DFT results

| Formula | Theory | Remark | Optical relative permittivity ε_opt | Static relative permittivity |
|---|---|---|---|---|
| amorphous Al55Si26B19 oxide | r2SCAN+rVV10 | a learned potential made the glass | 2.49 | 6.09 |
| amorphous hafnium silicon oxynitride (Hf0.73Si0.27O0.839N0.774) | r2SCAN+rVV10 | a learned potential made the glass | 5.21 | 20.5 |
| amorphous zirconium oxynitride (ZrO0.898N0.735) | r2SCAN+rVV10 | a learned potential made the glass | 6.47 | 31.0 |
| amorphous Bi0.68Pb0.32O1.34 | r2SCAN+rVV10 | a learned potential made the glass; the cells have voids | 5.00 | 26.0 |
| amorphous Si95B5 oxynitride with 95% N | r2SCAN+rVV10 | a learned potential made the glass | 4.04 | 8.21 |
| amorphous In0.48Zn0.26Zr0.26O1.5 | r2SCAN+rVV10 | a learned potential made the glass | 4.40 | 17.9 |
| amorphous silicon aluminum barium oxynitride (Si0.66Al0.26Ba0.08O1.01N0.52) | r2SCAN+rVV10 | a learned potential made the glass | 2.94 | 7.33 |
| amorphous In78Ga17Sn5 oxide | r2SCAN+rVV10 | a learned potential made the glass | 4.38 | 16.0 |
| amorphous silicon boron oxynitride (Si0.91B0.09O0.135N1.213) | r2SCAN+rVV10 | a learned potential made the glass | 3.94 | 8.14 |
| amorphous Al56Hf33Si11 oxynitride with 50% N | r2SCAN+rVV10 | a learned potential made the glass | 4.28 | 14.1 |
| amorphous In71Ga23Sn6 oxide | r2SCAN+rVV10 | a learned potential made the glass | 4.33 | 17.0 |
| amorphous Te0.59Sb0.21Ge0.1Se0.1 | r2SCAN+rVV10 | a learned potential made the glass | 18.6 | 50.4 |
| amorphous Se0.59Ge0.26As0.15 | r2SCAN+rVV10 | a learned potential made the glass | 7.39 | 10.4 |
| amorphous Si0.64Ti0.25Al0.11O1.94 | r2SCAN+rVV10 | a learned potential made the glass | 2.63 | 5.79 |
| amorphous As39Ge24Se37 | r2SCAN+rVV10 | a learned potential made the glass | 10.2 | 14.5 |
| amorphous Si0.59B0.29Al0.07Ba0.05O1.77 | r2SCAN+rVV10 | a learned potential made the glass | 2.19 | 4.67 |
| amorphous Ta0.9Ti0.1Ox | r2SCAN+rVV10 | a learned potential made the glass | 4.34 | 20.9 |
| amorphous Si0.92O0.08 (density 2.261 g/cm³) | r2SCAN+rVV10 | a learned potential made the glass | 14.8 | 16.2 |
| amorphous Al0.41Si0.35Ba0.24O1.55 | r2SCAN+rVV10 | a learned potential made the glass | 2.64 | 8.72 |
| Si$_{0.47}$C$_{0.53}$:H glass (34 at.% H, 2.326 g/cc) | r2SCAN+rVV10 | a learned potential made the glass | 5.63 | 8.24 |
| amorphous Se0.4S0.23Sb0.21Ge0.16 | r2SCAN+rVV10 | a learned potential made the glass | 7.13 | 13.8 |
| amorphous Sn0.56Si0.3In0.14O1.93 | r2SCAN+rVV10 | a learned potential made the glass | 3.58 | 11.6 |
| amorphous Se0.6Ge0.23As0.17 | r2SCAN+rVV10 | a learned potential made the glass | 7.16 | 10.3 |
| amorphous Ti0.65Ga0.13La0.12Hf0.1O1.88 | r2SCAN+rVV10 | a learned potential made the glass | 4.99 | 28.1 |
| amorphous silicon yttrium calcium oxynitride (Si0.74Y0.15Ca0.11O0.761N0.703) | r2SCAN+rVV10 | a learned potential made the glass | 3.45 | 9.59 |
| amorphous Se0.89Si0.11 | r2SCAN+rVV10 | a learned potential made the glass | 6.40 | 7.84 |
| amorphous Hf0.5Zr0.31Si0.19Ox | r2SCAN+rVV10 | a learned potential made the glass | 4.07 | 18.0 |
| amorphous Hf0.44Ba0.27Si0.2Al0.09O1.69 | r2SCAN+rVV10 | a learned potential made the glass | 3.38 | 13.6 |
| amorphous N-Si (45 at.% Si, balance N, density 2.8 g/cm³) | r2SCAN+rVV10 | a learned potential made the glass | 4.55 | 8.99 |
| amorphous ZnInGaOx (Zn:In:Ga = 50:29:21) | r2SCAN+rVV10 | a learned potential made the glass | 4.19 | 13.7 |
| amorphous lanthanum hafnium barium oxynitride (La0.49Hf0.26Ba0.25O1.229N0.184) | r2SCAN+rVV10 | a learned potential made the glass | 4.35 | 22.1 |
| amorphous Si63B25Zn12 oxide | r2SCAN+rVV10 | a learned potential made the glass; the cells have voids | 2.25 | 4.78 |